Computed values

Cs2Cd(SeO3)2 (R-3m), electrons
functional: r²SCAN + spin-orbit coupling
highest power factor over relaxation time (300 K): 4.6 ×10¹⁰ W/(m K² s)
highest power factor over relaxation time (600 K): 11 ×10¹⁰ W/(m K² s)
highest power factor over relaxation time (900 K): 15 ×10¹⁰ W/(m K² s)

AgCuHgGeS4 (I-4), n-type conduction
functional: HSE06 + spin-orbit coupling
highest power factor over relaxation time (with a coefficient of at least 100 microvolt per K, 900 K): 7.6 ×10¹⁰ W/(m K² s)

spinel MgSc2Se4 (Fd-3m), holes
functional: HSE06 + spin-orbit coupling
highest power factor over relaxation time (300 K): 6.5 ×10¹⁰ W/(m K² s)
highest power factor over relaxation time (600 K): 17 ×10¹⁰ W/(m K² s)
highest power factor over relaxation time (900 K): 29 ×10¹⁰ W/(m K² s)

SrGa2O(BO3)2 (R32), n-type conduction
functional: HSE06 + spin-orbit coupling
highest power factor over relaxation time (300 K): 3.1 ×10¹⁰ W/(m K² s)
highest power factor over relaxation time (600 K): 8.6 ×10¹⁰ W/(m K² s)
highest power factor over relaxation time (900 K): 15 ×10¹⁰ W/(m K² s)

BaBiO2I (Cmcm), n-type conduction
functional: r²SCAN + spin-orbit coupling
highest power factor over relaxation time (300 K): 10 ×10¹⁰ W/(m K² s)
highest power factor over relaxation time (600 K): 21 ×10¹⁰ W/(m K² s)
highest power factor over relaxation time (900 K): 30 ×10¹⁰ W/(m K² s)

α-Hf2O(PO4)2, n-type conduction
functional: HSE06 + spin-orbit coupling
highest power factor over relaxation time (300 K): 10 ×10¹⁰ W/(m K² s)
highest power factor over relaxation time (600 K): 14 ×10¹⁰ W/(m K² s)
highest power factor over relaxation time (900 K): 15 ×10¹⁰ W/(m K² s)

Na5Zr2F13 (C2/m), n-type conduction
functional: r²SCAN + spin-orbit coupling
remark: The electrons are so heavy that they may hop rather than move in bands, which the calculation assumes
highest power factor over relaxation time (300 K): 9.1 ×10¹⁰ W/(m K² s)
highest power factor over relaxation time (600 K): 11 ×10¹⁰ W/(m K² s)
highest power factor over relaxation time (900 K): 10 ×10¹⁰ W/(m K² s)

Zn5SeS4 (I-4m2), p-type carriers
functional: r²SCAN + spin-orbit coupling
highest power factor over relaxation time (300 K): 8.6 ×10¹⁰ W/(m K² s)
highest power factor over relaxation time (600 K): 28 ×10¹⁰ W/(m K² s)
highest power factor over relaxation time (900 K): 51 ×10¹⁰ W/(m K² s)

BaTiGeO5 (C2/c), n-type conduction
functional: HSE06 + spin-orbit coupling
highest power factor over relaxation time (300 K): 11 ×10¹⁰ W/(m K² s)
highest power factor over relaxation time (600 K): 24 ×10¹⁰ W/(m K² s)
highest power factor over relaxation time (900 K): 34 ×10¹⁰ W/(m K² s)

Sr2Mg(BO3)2 (C2/m), p-type carriers
functional: HSE06 + spin-orbit coupling
highest power factor over relaxation time (300 K): 13 ×10¹⁰ W/(m K² s)
highest power factor over relaxation time (600 K): 31 ×10¹⁰ W/(m K² s)
highest power factor over relaxation time (900 K): 43 ×10¹⁰ W/(m K² s)

C14H28N2O12Zn (P-1), p-type carriers
functional: r²SCAN + spin-orbit coupling
remark: The holes are so heavy that they may hop rather than move in bands, which the calculation assumes
highest power factor over relaxation time (300 K): 7.3 ×10¹⁰ W/(m K² s)

BaAgTeF (P4/nmm), electrons
functional: r²SCAN + spin-orbit coupling
highest power factor over relaxation time (600 K): 21 ×10¹⁰ W/(m K² s)
highest power factor over relaxation time (900 K): 39 ×10¹⁰ W/(m K² s)

SrTiO3 (Imma), n-type conduction
functional: r²SCAN + spin-orbit coupling
highest power factor over relaxation time (300 K): 27 ×10¹⁰ W/(m K² s)
highest power factor over relaxation time (600 K): 69 ×10¹⁰ W/(m K² s)
highest power factor over relaxation time (900 K): 110 ×10¹⁰ W/(m K² s)

Y2MgTe4 (C2/m), p-type carriers
functional: r²SCAN + spin-orbit coupling
remark: The undoped crystal's own electrons and holes change the coefficient by 10 μV/K or more up to 10¹⁸ per cm³ at 900 K, and the second set's often at heavier doping and lower temperature too. Those values hang on the gap, and on giving electrons and holes the same relaxation time. r2SCAN usually makes a gap too narrow. HSE06 gives these bands a gap of 1.25 eV
highest power factor over relaxation time (with a coefficient of at least 100 microvolt per K, 300 K): 5.7 ×10¹⁰ W/(m K² s)

SiAs4Se8 (F-43m), p-type carriers
functional: HSE06 + spin-orbit coupling
highest power factor over relaxation time (300 K): 23 ×10¹⁰ W/(m K² s)
highest power factor over relaxation time (600 K): 52 ×10¹⁰ W/(m K² s)
highest power factor over relaxation time (900 K): 71 ×10¹⁰ W/(m K² s)

kotoite-type Cd3(BO3)2, p-type carriers
functional: r²SCAN + spin-orbit coupling
highest power factor over relaxation time (300 K): 6.4 ×10¹⁰ W/(m K² s)
highest power factor over relaxation time (600 K): 17 ×10¹⁰ W/(m K² s)
highest power factor over relaxation time (900 K): 27 ×10¹⁰ W/(m K² s)